Simulation summary

Q: What does HSE06 + SOC give for hole carriers in ZnH₂Se₂O₈ [P2₁/c] (remark: The holes are so heavy that they may hop rather than move in bands, which the calculation assumes)?
A: The maximum PF/τ at room temperature is 10 ×10¹⁰ W/(m K² s), the maximum PF/τ at 600 K is 14 ×10¹⁰ W/(m K² s) and the maximum PF/τ at 900 K is 15 ×10¹⁰ W/(m K² s).

Task: estimate the r²SCAN + SOC result for hole carriers in YInSe₂ [R3̄m] (remark: The undoped crystal's own electrons and holes change the coefficient by 10 μV/K or more up to 10¹⁸ per cm³ at 900 K, and the second set's often at heavier doping and lower temperature too. Those values hang on the gap, and on giving electrons and holes the same relaxation time. r2SCAN usually makes a gap too narrow. HSE06 gives these bands a gap of 1.15 eV).
Answer: thermoelectric power at 600 K and a carrier density of 1e+18 cm⁻³ 410 uV/K, thermoelectric power at 600 K and a carrier density of 1e+19 cm⁻³ 220 uV/K and thermoelectric power at 600 K and a carrier density of 1e+20 cm⁻³ 77 uV/K

Task: estimate the r²SCAN+rVV10 result for ordered Cs₂.₅Na₀.₅As [P6₃/mmc].
Answer: mean Bader charge on cesium atoms 0.63 e, mean Bader charge on sodium atoms 0.71 e and mean Bader charge on arsenic atoms -1.94 e

Q: What does r²SCAN with HSE06 band edges give for Cr3Ge on GaP(001) (remark: this method failed its lab check)?
A: The n-type Schottky barrier height is 1.19 eV and the p-type Schottky barrier height is 1.05 eV.

Task: estimate the r²SCAN+rVV10 result for C₇H₅NO₅Pb [P2₁/c].
Answer: m* of holes at 13° from the a-axis 1.9 mₑ, mh* along b 2.6 mₑ and mh* (13° from c*) 4.9 mₑ

Q: What does r²SCAN give for cubic KClO4 [F-43m]?
A: The K 3p electron count per atom (filled states) is 6.0, the occupied K 3p band centre relative to the VBM is -11.26 eV, the Cl 3p electron count per atom (filled states) is 1.4, the occupied Cl 3p band centre relative to the VBM is -7.04 eV, the O 2p electron count per atom (filled states) is 4.7 and the occupied O 2p band centre relative to the VBM is -2.62 eV.

Q: What does r²SCAN give for Ca₂Pd₃Zn [R3̄m]?
A: The electric field gradient Vzz at Ca is -0.08 ×10²¹ V/m², the Ca-site field-gradient asymmetry parameter is 0.00, the magnitude of the Ca quadrupole coupling constant is 0.081 MHz, the highest Ca NQR frequency is 0.017 MHz, the electric field gradient Vzz at Pd is -12.3 ×10²¹ V/m² and the Pd-site field-gradient asymmetry parameter is 0.71.

Q: What does r²SCAN give for Cu₅ScS₄ [Immm]?
A: The calculated density is 5.17 g/cc.

Q: What does r²SCAN give for SrMgIrZn [R3m]?
A: The rigidity modulus is 22.7 GPa, the E is 60.2 GPa, the lateral contraction ratio ν is 0.32, the calculated density is 6.49 g/cc, the inverse volume compressibility is 52.1 GPa and the A^U is 0.65.

Task: estimate the r²SCAN result for ScZr₂Co₂ [P4/mbm].
Answer: average Bader volume of Sc 13.7 Å^3, average Bader volume of Zr 16.3 Å^3 and average Bader volume of Co 21.2 Å^3

Q: What does r²SCAN give for Mg14CuGa [P-6m2]?
A: The V/N is 21 A^3/atom.

Q: What does PBEsol give for CaMn₂P₂ [P3̄m1] (-1.5% uniaxial strain along [0001])?
A: The lowest ω_opt(Γ) (< 0 if imaginary) is 157.4 cm⁻¹.

Task: estimate the HSE06 result for an Yb_Ta center in a-O₀.₇₁₄₃Ta₀.₂₈₅₇ (mean over sites) (remark: this method missed its lab check; a learned potential made the glass; only 2 of 6 sites gave a value).
Answer: vertical (Franck–Condon) -2 → -3 transition level above the VBM 5.78 eV and Ec − E_vert(-2→-3) -0.92 eV

In the lab, Al2O3 (phase not stated) shows a band gap of 8.7 eV.
Task: estimate the HSE06 result for alumina [P2₁/c].
Answer: computed band-gap energy 6.2 eV

Task: estimate the r²SCAN result for C-type lutetium oxide.
Answer: net magnetization 0.0 μB/atom

Task: estimate the r²SCAN+rVV10 result for Ba₆PSe₂Br₃ [C2/m].
Answer: DOS(EF) 0.34 per eV per atom

Task: estimate the r²SCAN result for WMoNiP₃ [C2/m].
Answer: interband ε2 at 3 eV 14 and interband ε2 at 5 eV 13

Task: estimate the r²SCAN result for WCr₅ [Cmmm].
Answer: W 5d projected DOS at the Fermi level (states/eV per W atom) 0.16 and Cr 3d projected DOS at the Fermi level (states/eV per Cr atom) 0.12

Q: What does r²SCAN+rVV10 with HSE06 band edges give for a Br_S center in 1T-platinum disulfide (in the growth that favours it most)?
A: The formation energy with the Fermi level at midgap is 1.79 eV.

Task: estimate the r²SCAN result for Li₂Cu₃SbO₈ [R3̄].
Answer: energy offset between the first and second valence bands 0.01 eV

Task: estimate the r²SCAN shifted to the HSE06 gap result for KYHg₂F₈ [Pmmm].
Answer: long-wavelength limit of the optical refractive index n∞ 1.61, electronic contribution to the dielectric constant 2.61, 589 nm refractive index 1.63, optical anisotropy Δn in the long-wavelength limit 0.018, Δn at 589 nm 0.019 and Abbe value 46

Task: estimate the r²SCAN+rVV10 result for Na₃TlCe₂Se₆ [C2/m].
Answer: Tl 6s electron count per atom (filled states) 1.4, Tl 6s-band center vs. EF (occupied states) -5.94 eV, Tl 6p electron count per atom (filled states) 1.4 and Ce 5d electron count per atom (filled states) 1.9

Task: estimate the r²SCAN+rVV10 on a learned potential's paths result for Te migration by the interstitial mechanism in ZnIn2Te4 [I-4] (path: the easiest that leads in all three directions).
Answer: Em (3D) 0.67 eV

Q: What does r²SCAN give for Cu₆GaO₈ [Fm3̄m]?
A: The mean Bader charge on copper atoms is 1.13 e, the mean Bader charge on gallium atoms is 1.97 e and the mean Bader charge on oxygen atoms is -1.09 e.

Q: What does r²SCAN+rVV10 give for Sb₃O₂S₃ [I4/mmm]?
A: The Sb 5s electron count per atom (filled states) is 1.8, the Sb 5s-band center vs. EF (occupied states) is -8.56 eV, the Sb 5p electron count per atom (filled states) is 1.7, the Sb 5p-band center vs. EF (occupied states) is -5.19 eV, the O 2p electron count per atom (filled states) is 4.9 and the O 2p-band center vs. EF (occupied states) is -5.44 eV.

Q: What does r²SCAN give for NaC₆ [P6̄m2]?
A: The calculated density is 2.07 g/cc, the energy relative to competing phases is 45 meV per atom, the cohesive energy (E_coh) is 6.64 eV/atom and the DOS at EF is 0.29 per eV per atom.

Task: estimate the r²SCAN result for Y₃RhO₆ [R3̄].
Answer: Eg (r2SCAN, no SOC) 2.29 eV

Q: What does r²SCAN+rVV10 with HSE06 band edges give for the 2D heterostructure MoSi₂N₄/Mo₀.₅W₀.₅Se₂ (remark: this method failed a lab check: barrier for holes)?
A: The valence band lineup (bottom layer measured from the top layer) is 0.572 eV.

Q: What does r²SCAN+rVV10 give for Y₂SnTe [P4/mmm] (remark: without scattering by electrons; metallic, and in good metals electrons carry most of the heat; the lattice part leaves out scattering by electrons, so may be too high)?
A: The r2SCAN-BTE κl ∥ a at room temperature is 26.78 W/(m·K), the component of the lattice thermal conductivity tensor along b at room temperature (DFT-r2SCAN, BTE) is 26.78 W/(m·K), the c-axis phonon thermal conductivity κph at room temperature (Boltzmann transport equation, r²SCAN meta-GGA) is 28.51 W/(m·K), the average lattice thermal conductivity κL at room temperature without isotope scattering (Boltzmann transport equation, r2SCAN) is 28.97 W/(m·K) and the maximum directional lattice thermal conductivity at room temperature from the Boltzmann transport equation with r2SCAN is 28.51 W/(m·K).

Task: estimate the r²SCAN+rVV10 result for ZnGa₂O₄ (110) covered by Cu₂SnTe₃ (010).
Answer: shortest interatomic distance across the interface 2.00 Å and dipole potential step across the interface -0.503 eV

Task: estimate the r²SCAN result for Ti4InP3 [P63/mmc].
Answer: bulk modulus 119 GPa

Task: estimate the r²SCAN result for NaCmNb₄O₁₂ [I4/mmm].
Answer: electron effective mass 0.48 mₑ